When tetragonal YLF is calculated with DFT-HSE06, the cell volume (Z = 4) is 288.0 Å³ and the volume per atom is 12.00 Å³. When Fe4CoPd2Ni in P4/mmm is calculated with MACE-MPA-0 (machine-learned potential), the cell volume is 102.2 Å³ and the number of formula units Z is 1. When TiTaN2 in P-6m2 is calculated with DFT (LDA), the cell volume is 38.98 Å³ and the number of formula units Z is 1. We ran r2SCAN+D4 on InS in R-3m and found that its cell volume (hexagonal axes) is 320.1 Å³ and its number of atoms in the cell is 12. When PbSi3C3Sn in Pm is calculated with mBEEF, the cell volume is 126.1 Å³, the number of formula units Z is 1 and the volume per atom is 15.77 Å³. We ran DFT-r2SCAN on CoFe2S3 in Pmmn and found that its cell volume is 228.4 Å³ and its number of formula units Z is 2. When huntite-type gadolinium iron borate is calculated with RPBE, the cell volume (hexagonal axes, Z = 3) is 638.4 Å³ and the volume per atom is 10.64 Å³. We ran rev-vdW-DF2 on Bi2Se in P-3m1 and found that its cell volume is 286.2 Å³ and its number of atoms in the cell is 9. When Ga5P2As3 in Imm2 is calculated with DFT-PBEsol, the cell volume is 431.7 Å³, the number of formula units Z is 2 and the volume per atom is 21.59 Å³. When Sc2InAlGaN5 in Imm2 is calculated with SevenNet-0 (machine-learned potential), the cell volume is 217.9 Å³ and the number of atoms in the cell is 20. We ran DFT-r2SCAN on Sr2Se3S3 in P1 and found that its cell volume is 215.4 Å³ and its number of atoms in the cell is 8. We ran DFT-HSE06 on IrPt2AgO6 in R3 and found that its cell volume (hexagonal axes) is 345.0 Å³ and its number of atoms in the cell is 30. We ran DFT-PBE on hexagonal lanthanum oxide and found that its cell volume (Z = 1) is 83.35 Å³ and its volume per atom is 16.67 Å³. When Zn2SeS in P-4m2 is calculated with PET-OMat-S (machine-learned potential), the cell volume is 87.47 Å³, the number of formula units Z is 1 and the volume per atom is 21.87 Å³. When Y2Pd3Zn5 in C2/c is calculated with DFT-r2SCAN, the cell volume (40 atoms) is 707.6 Å³. When La4Ga2Ge5 in P2/m is calculated with DFT-r2SCAN, the cell volume (11 atoms) is 269.4 Å³. When KBaP in F-43m is calculated with DFT-r2SCAN, the cell volume is 445.3 Å³, the number of atoms in the cell is 12 and the volume per atom is 37.11 Å³. We ran PET-OMat-S (machine-learned potential) on Si3Ge5 in P-43m and found that its cell volume (8 atoms) is 179.1 Å³. We ran DFT-PBEsol on Ca2In4Si3Ge in Cm and found that its cell volume is 476.6 Å³ and its number of formula units Z is 2. When Zr2CN in P4/mmm is calculated with DFT-PBEsol, the cell volume is 49.10 Å³, the number of formula units Z is 1 and the volume per atom is 12.28 Å³. When GdBi3Cr4O12 in Pm is calculated with r2SCAN+U, the cell volume (20 atoms) is 231.0 Å³. We ran MS1 on InAlP2 in Pmm2 and found that its cell volume is 277.9 Å³, its number of atoms in the cell is 12 and its volume per atom is 23.16 Å³. When HfMoN2F2 in P-4m2 is calculated with rVV10, the cell volume (Z = 1) is 68.03 Å³ and the volume per atom is 11.34 Å³. We ran PET-MAD-S 1.6 (machine-learned potential) on In4GaBi5 in R3m and found that its cell volume (hexagonal axes) is 1113 Å³ and its number of formula units Z is 3.